Simulation summary

At the r2SCAN+U+rVV10 level, Na$_2$CeCuCl$_8$ in P$\bar{1}$, #2 shows an average net Bader charge per Na atom of 0.89 e, an average net Bader charge per Ce atom of 2.22 e, an average net Bader charge per Cu atom of 1.04 e and an average net Bader charge per Cl atom of -0.63 e.

At the DFT-r2SCAN level, MnPtZn in P$\bar{6}$2m, #189 shows an average net Bader charge per Mn atom of 0.86 e, an average net Bader charge per Pt atom of -1.18 e and an average net Bader charge per Zn atom of 0.32 e.

According to DFT-r2SCAN, Sc$_4$Pt$_2$Sn in P6$_3$/mmc, #194 has an average net Bader charge per Sc atom of 1.54 e, an average net Bader charge per Pt atom of -2.17 e and an average net Bader charge per Sn atom of -1.82 e.

At the DFT-r2SCAN level, LaPdSn$_5$ in P4/mmm, #123 shows an average net Bader charge per La atom of 1.37 e, an average net Bader charge per Pd atom of -0.67 e and an average net Bader charge per Sn atom of -0.14 e.

At the DFT-r2SCAN level, Sr2AgIn in P21/m shows an average net Bader charge per Sr atom of 1.30 e, an average net Bader charge per Ag atom of -1.21 e and an average net Bader charge per In atom of -1.39 e.

According to r2SCAN+U, TlMgCrF$_6$ in Ima2, #46 has an average net Bader charge per Tl atom of 0.91 e, an average net Bader charge per Mg atom of 1.80 e, an average net Bader charge per Cr atom of 2.08 e and an average net Bader charge per F atom of -0.80 e.

At the DFT-r2SCAN level, La$_4$Al$_3$Si in Pmm2, #25 shows an average net Bader charge per La atom of 1.20 e, an average net Bader charge per Al atom of -0.88 e and an average net Bader charge per Si atom of -2.16 e.

At the DFT-r2SCAN level, YPtAl$_4$ in Cmcm, #63 shows an average net Bader charge per Y atom of 1.57 e, an average net Bader charge per Pt atom of -4.37 e and an average net Bader charge per Al atom of 0.70 e.

According to r2SCAN+U, U$_2$Am$_3$O$_{10}$ in C2/m, #12 has an average net Bader charge per U atom of 2.86 e, an average net Bader charge per Am atom of 2.21 e and an average net Bader charge per O atom of -1.24 e.

According to DFT-r2SCAN, Ag2ZrF7 in C2/c has an average net Bader charge per Ag atom of 1.09 e, an average net Bader charge per Zr atom of 2.88 e and an average net Bader charge per F atom of -0.72 e.

At the DFT-r2SCAN level, SrMg$_{10}$Ag$_2$ in Fmmm, #69 shows an average net Bader charge per Sr atom of 1.26 e and an average net Bader charge per Ag atom of -2.62 e.

At the DFT-r2SCAN level, ZrTaCu in P4/nmm, #129 shows an average net Bader charge per Zr atom of 1.15 e, an average net Bader charge per Ta atom of -0.43 e and an average net Bader charge per Cu atom of -0.72 e.